1. Zn₂CuSc (Fm3̄m): r²SCAN DOS at E_F 0.36 per eV per atom
2. MgNa₆S₄ (P6₃mc), Na-on-Mg antisite defect, under the most favorable growth conditions for the defect: r2SCAN with HSE06 band edges E_form at the VBM (q = +1) 0.88 eV, E_form at the VBM (q = 0) 1.23 eV, E_form at the VBM (q = -1) 2.36 eV
3. In5GaAs2Sb4 (P3m1): r²SCAN wavenumber of the lowest-lying optical phonon at the Brillouin zone centre (negative if imaginary) 24.34 cm⁻¹
4. I4/mcm Ir₃Si(001)/P2/c YTaO₄(001) interface: r2SCAN+rVV10 with HSE06 band edges (remark: this method failed a lab check: a barrier's change between two metals on one substrate) n-type barrier height 2.15 eV, p-type barrier height 3.48 eV
5. GaCuTeSe (I2₁2₁2₁): r2SCAN with spin–orbit coupling (remark: The undoped crystal's own electrons and holes change the coefficient by 10 μV/K or more up to 10¹⁸ per cm³ at 600 K and up to 10¹⁹ at 900 K, and the second set's often at heavier doping and lower temperature too. Those values, of which some even have their sign reversed, hang on the gap, and on giving electrons and holes the same relaxation time. r2SCAN usually makes a gap too narrow. HSE06 gives these bands a gap of 1.09 eV) intrinsic electrical conductivity divided by the relaxation time at room temperature 0.00011 ×10¹⁸ per Ω m s, intrinsic electrical conductivity divided by the relaxation time at 600 K 0.031 ×10¹⁸ per Ω m s, intrinsic electrical conductivity divided by the relaxation time at 900 K 0.26 ×10¹⁸ per Ω m s
6. Cu₂Pd₂Ce₂LaSi₄ (Immm): r²SCAN N_5d(E_F) of La in states/(eV·La atom) 0.74, N_4f(E_F) of La in states/(eV·La atom) 0.075, N_5d(E_F) of Ce in states/(eV·Ce atom) 0.72, N_4f(E_F) of Ce in states/(eV·Ce atom) 1.53, N_4d(E_F) of Pd in states/(eV·Pd atom) 0.24, N_3d(E_F) of Cu in states/(eV·Cu atom) 0.12
7. NbHg₃F₆ (P3̄1m): r2SCAN+rVV10 Im ε_inter at ħω = 0.5 eV 0.02, Im ε_inter at ħω = 0.75 eV 0.01, Im ε_inter at ħω = 1 eV 0.10, Im ε_inter at ħω = 1.25 eV 0.94, Im ε_inter at ħω = 1.5 eV 1.0, Im ε_inter at ħω = 2 eV 0.46
8. Mo₂ScO₆ (P2₁): r2SCAN+U shifted to the HSE06 gap RI (long-wavelength limit) 2.67, ε_∞ 7.11, refractive index at 589 nm 2.73, Δn (long-wavelength limit) 0.170, birefringence at 589 nm 0.448, threshold energy for direct absorption of 1 per micrometer 1.29 eV